DFT results

r2SCAN with HSE06 band edges gives P-site S in Ag2P3 [C2/m] (on the 8j site with fractional coordinates 0.17, 0.38, 0.68) a trap level E_t − E_v (0/+1) of 0.90 eV, a trap depth E_c − E_t (0/+1) of 0.12 eV, a trap level E_t − E_v (-1/0) of 0.93 eV and a trap depth E_c − E_t (-1/0) of 0.09 eV.

MACE-MPA-0 (machine-learned potential) predicts that NbNiTa [P4/nmm] has a volume of 16 A^3/atom.

r2SCAN+rVV10 gives HfPbSe4Tl2 [C2/c] an average Bader charge of Tl of 0.56 e, an average Bader charge of Pb of 0.96 e, an average Bader charge of Hf of 2.09 e and an average Bader charge of Se of -1.04 e.

r2SCAN predicts that Te-site Sb (next to 4 Hg) in Hg4Se3Te3Zn2 [Pm] (1 out of 6) has a unit-cell parameter a of 7.554 Å, a lattice constant b of 4.351 Å, a c-axis lattice parameter of 10.90 Å, an average bond length at the dopant site (4 nearest neighbors) of 2.717 Å and a relative change in volume per atom of -0.469 %.

r2SCAN+rVV10 predicts that NpPa2Rb2Se6 [C2/m] has an EFG V_zz (Rb) of -4.08 ×10²¹ V/m², an EFG asymmetry parameter η at the Rb site of 0.02, a magnitude of C_Q(Rb) of 13.2 MHz and a highest pure quadrupole resonance frequency of rubidium of 6.59 MHz.

BLYP predicts that Co3Nb [P63mc] has a unit-cell parameter a of 4.768 Å and a c-axis lattice parameter of 15.699 Å.

r2SCAN+rVV10 with HSE06 band edges gives Nb-site Co in Cu6NbTe8V [P-42m] (remark: further charges may be stable) a trap level E_t − E_v (-2/-1) of 1.26 eV and a trap depth E_c − E_t (-2/-1) of 0.09 eV.

HSE06 gives the (001) surface of HfGaAl [P4/nmm] (14.0 Å film) a near-Fermi-level density of states (DOS, window half-width ≈ 0.2 eV) of 0.422 states/eV per atom.

r2SCAN predicts that Ge substituting for Al in hcp Al [P63/mmc] (2.08% Ge) has a unit-cell parameter a of 2.815 Å, a c-axis lattice parameter of 4.679 Å, an average bond length at the dopant site (12 nearest neighbors) of 2.846 Å and a relative change in volume per atom of 0.304 %.

r2SCAN + SOC gives KAlBr6 [P1] a valence-band spin-orbit splitting Δ_SO of 0.23 eV, a hole-band spin splitting of 76 meV, a k-linear spin-splitting coefficient of the valence band of 0.31 eV Å and a CB spin splitting of 4 meV.

r2SCAN+DMFT at 600 K with a fixed double counting gives VPd5 [Cmmm] (double counting: fixed, bands: r2scan, kelvin: 600) a magnetic-ion share of the DMFT DOS at the gap edge where that share is smaller (0 if gapless or if a wide band sets the gap) of 0.00 %.

r2SCAN gives CuIn4SSb4 [R3m] a near-Fermi-level density of states (DOS, window half-width ≈ 0.2 eV) of 0.516 states/eV per atom.

r2SCAN predicts that NbNi3Pd2 [Cmmm] has an average interband contribution to Im(ε) in the 800–2500 nm range of 51.

HSE06 predicts that GeSr4Te5 [I4/mmm] (constrained to the Sr4SnTe5 lattice) has a calculated energy band gap of 1.6 eV.

r2SCAN+rVV10 gives the (010) F3PbTl surface [Pnma] a surface formation energy of 0.2 J m-2.

r2SCAN+rVV10 predicts that C16H19FO [P21] has an E_f of -0.2 eV per atom.

B3LYP gives AsCNb2 MAX phase an E_f of -0.7 eV per atom.

r2SCAN predicts that a random solid solution of TixV1−xAl3 (x = 0.25) [I4/mmm] has an E_f of -0.4 eV per atom.

r2SCAN gives AgAlZr2 [I4/mmm] a n(Zr 4d) per atom summed over filled states of 3.2, an occupied Zr 4d band centre relative to E_F of -1.57 eV, a n(Ag 4d) per atom summed over filled states of 9.7, an occupied Ag 4d band centre relative to E_F of -5.27 eV, a n(Al 3p) per atom summed over filled states of 2.5 and an occupied Al 3p band centre relative to E_F of -2.27 eV.

r2SCAN predicts that AuIn2LaPd [P4/nmm] has an orbital-resolved DOS at E_F for La 5d (eV⁻¹ per La atom) of 1.04, an orbital-resolved DOS at E_F for La 4f (eV⁻¹ per La atom) of 0.10, an orbital-resolved DOS at E_F for Pd 4d (eV⁻¹ per Pd atom) of 0.28, an orbital-resolved DOS at E_F for Au 5d (eV⁻¹ per Au atom) of 0.085, an orbital-resolved DOS at E_F for In 5s (eV⁻¹ per In atom) of 0.045 and an orbital-resolved DOS at E_F for In 5p (eV⁻¹ per In atom) of 0.58.

r2SCAN+rVV10 with HSE06 band edges gives P63/mmc Zn(0001) on P-3m1 La2O3(0001), fit 2 (remark: this method failed a lab check: a barrier's change between two metals on one substrate) an n-type SBH of 1.68 eV and a p-type SBH of 3.60 eV.

BEEF-vdW predicts that Fe3Ir [P4/mmm] has a bulk modulus of 194 GPa.

r2SCAN+rVV10 predicts that rhombohedral Ni3S2 (10-11) grown on monoclinic La2Si2O7 (001) has a minimum atom–atom distance between film and substrate of 1.91 Å and an interfacial dipole of 0.423 eV.

HSE06 predicts that Al2GeN4Zn [I-4] has an E_f of -0.9 eV per atom.

DD-RSH-CAM with spin-orbit coupling predicts that Cd2ZnSe2S [Cmc21] has a calculated energy band gap of 2.5 eV.

r2SCAN gives CuPd9Y2 [P4/mmm] a N(E_F) of 0.90 per eV per atom.

PBEsol gives Fe2Co7Pt3 [Cm] (-1% biaxial strain in the (001) plane) a longest Co bond length in the first coordination shell of 2.746 Å and an ε_⊥ (normal to the (001) plane) of 0.793 %.

r2SCAN predicts that amorphous Ge17Se55S28 (remark: a learned potential made the glass) has a low-frequency dielectric constant of 6.76.

r2SCAN+rVV10 gives Nb3PtTa2 [Cmmm] a near-Fermi-level density of states (DOS, window half-width ≈ 0.2 eV) of 0.792 states/eV per atom.

r2SCAN+U gives F5Fe4O3 [P-1] an average Bader charge of Fe of 1.89 e, an average Bader charge of O of -1.21 e and an average Bader charge of F of -0.79 e.

HSE06 gives Cu-site Zn (site 2 of 2) in Cu3S2Te2V [Cmm2] (1 out of 12) a calculated largest spacing between adjacent energy levels near the Fermi level of 0.623 eV, a calculated ε(lowest unoccupied) − ε(highest occupied) of 0.330 eV, a total magnetic moment per cell of 1 μ_B and a largest on-site spin moment of 0.924 μ_B.

r2SCAN predicts that FeKO3 [Pm-3m] (120° spiral magnetic order) has a near-Fermi-level density of states (DOS, window half-width ≈ 0.4 eV) of 0.602 states/eV per atom, a largest on-site spin moment of 2.597 μ_B and an energy relative to the FM-initialized state of 386.2 meV per Fe atom.